Simulation summary

## orthorhombic PrCuSn2 (space group Cmcm)
r2SCAN meta-GGA results
density: 7.68 g/cm³

## monoclinic Ru2IrO7 (space group P21/c)
r²SCAN+rVV10 results
density: 7.67 g/cm³
energy above competing phases: 27 meV/atom
cohesive energy: 5.12 eV/atom
states at Fermi level: 0.47 per eV per atom

## rhombohedral BiCdO3 (space group R3)
r²SCAN+rVV10 results
density: 8.63 g/cm³
energy above competing phases: 22 meV/atom
cohesive energy: 3.70 eV/atom

## orthorhombic AuAs (space group Imma)
DFT (PBEsol) results
density: 11.45 g/cm³
mean distance to the nearest neighbour: 2.517 Å
lattice constant a: 3.627 Å
lattice constant b: 10.25 Å
lattice constant c: 4.241 Å
mean distance from the As site to its 4 nearest neighbours: 2.517 Å

## orthorhombic MgNiP (space group Pnma)
r2SCAN meta-GGA results
density: 4.70 g/cm³
energy above competing phases: 23 meV/atom
cohesive energy: 3.90 eV/atom
states at Fermi level: 0.42 per eV per atom

## a-Ta0.67Bi0.17Si0.16Ox
r²SCAN+rVV10 results
remark: a learned potential made the glass
density: 7.01 g/cm³

## rhombohedral ordered ZnTe0.5Se0.5 (space group R3m)
r2SCAN meta-GGA results
density: 5.47 g/cm³
energy above competing phases: 31 meV/atom
cohesive energy: 2.61 eV/atom

## monoclinic CrP2N5 (space group P21/c)
r²SCAN+rVV10 results
density: 3.40 g/cm³
energy above competing phases: 5 meV/atom
cohesive energy: 4.89 eV/atom

## tetragonal Cu2ZnI4 (space group P-42m)
HSE06 hybrid DFT results
density: 5.161 g/cm³
mean distance to the nearest neighbour: 2.645 Å
lattice constant a: 6.138 Å
lattice constant c: 5.979 Å
mean distance from the I site to its 3 nearest neighbours: 2.645 Å

## FeSi-type RuSi (space group P213)
r2SCAN meta-GGA results
density: 8.24 g/cm³
energy above competing phases: -77 meV/atom
cohesive energy: 6.14 eV/atom
experiment: density 8.25 g/cm³ (FeSi type)

## Fe0.67B0.2Hf0.13 metallic glass
r2SCAN meta-GGA results
remark: a learned potential made the glass
density: 8.86 g/cm³

## amorphous zinc tin oxide (Sn/(Zn+Sn) = 0.25)
r²SCAN+rVV10 results
remark: a learned potential made the glass
density: 5.89 g/cm³